compound, symmetry, method, electronic heat capacity coefficient γ [mJ/(mol K²)]
nickel hydride NiH₃, Pm-3m, PBEsol+DMFT, 2.152
titanium vanadium sulfide Ti₃VS₈, Immm, PBEsol+DMFT, 26.87